DFT results

Within r²SCAN, ScHf₅Zn₆ in Immm, orthorhombic is found to have a free-carrier plasma energy without interband screening of 2.83 eV, an unscreened plasma energy (minimum over polarisation directions) of 2.57 eV, a lowest plasmon energy of 14.90 eV, a solar absorptance at zero transmittance of 45 %, a daylight transmission at 10 nm thickness of 19 % and a hyperbolic spectral bandwidth Δ(ħω) of 0.00 eV.